Simulation summary

| formula | space group | theory | result |
|---|---|---|---|
| CdHgZn3Te5 | #8 | Stillinger-Weber (force field) | conventional cell volume 609.0 Å³; number of formula units Z 2; volume per atom 30.45 Å³ |
| Sr2Zn3Ge | #25 | PET-OMat-S (machine-learned potential) | conventional cell volume (Z = 1) 154.7 Å³ |